Simulation summary

r2SCAN with HSE06's shift predicts that glassy Ge32Se29Te28Sn11 (remark: a learned potential made the glass; this method failed a lab check: Tauc gap, between like materials) has a calculated Tauc gap of 0.674 eV.
r2SCAN with HSE06's shift gives glassy Te74Sb15Ge11 (remark: a learned potential made the glass; this method failed a lab check: Tauc gap, between like materials) a calculated Tauc gap of 0.628 eV.
r2SCAN with HSE06's shift gives amorphous Zr53La36Y11 oxide (remark: a learned potential made the glass) a calculated Tauc gap of 5.124 eV and a refractive index at 633 nm of 2.129.
r2SCAN with HSE06's shift predicts that glassy Al0.55Hf0.45O1.25N0.31 (remark: a learned potential made the glass) has a calculated Tauc gap of 4.440 eV and a refractive index at 633 nm of 2.014.
r2SCAN with HSE06's shift predicts that glassy SiO2-Na2O-Al2O3 (molar ratio 83:11.1:5.8) (remark: a learned potential made the glass) has a calculated Tauc gap of 6.607 eV and a refractive index at 633 nm of 1.459.
r2SCAN with HSE06's shift gives amorphous Ge22Sb12Se66 (remark: a learned potential made the glass; this method failed a lab check: Tauc gap, between like materials) a calculated Tauc gap of 1.717 eV.
r2SCAN with HSE06's shift predicts that glassy Se44As22Te19Ge15 (remark: a learned potential made the glass; this method failed a lab check: Tauc gap, between like materials) has a calculated Tauc gap of 1.236 eV.
r2SCAN with HSE06's shift predicts that glassy Se66Si21As13 (remark: a learned potential made the glass; this method failed a lab check: Tauc gap, between like materials) has a calculated Tauc gap of 2.155 eV.
r2SCAN with HSE06's shift gives glassy HfO2-ZrO2-TiO2 (molar ratio 72:17:11) (remark: a learned potential made the glass) a calculated Tauc gap of 4.466 eV and a refractive index at 633 nm of 2.135.
r2SCAN with HSE06's shift predicts that glassy La2O3-ZrO2 (molar ratio 70.9:29.1) (remark: a learned potential made the glass) has a calculated Tauc gap of 4.968 eV and a refractive index at 633 nm of 2.107.
r2SCAN with HSE06's shift gives glassy Ge46S35Se19 (remark: a learned potential made the glass; this method failed a lab check: Tauc gap, between like materials) a calculated Tauc gap of 1.101 eV.
r2SCAN with HSE06's shift predicts that glassy La0.7Al0.23Hf0.07O1.17N0.24 (remark: a learned potential made the glass) has a calculated Tauc gap of 3.627 eV and a refractive index at 633 nm of 2.129.
r2SCAN with HSE06's shift predicts that amorphous Si77Ca23 oxynitride with 77% N (remark: a learned potential made the glass) has a calculated Tauc gap of 4.833 eV and a refractive index at 633 nm of 1.946.
r2SCAN with HSE06's shift gives glassy SiO2-Al2O3-B2O3 (molar ratio 89.5:6.6:3.9) (remark: a learned potential made the glass) a calculated Tauc gap of 7.408 eV and a refractive index at 633 nm of 1.455.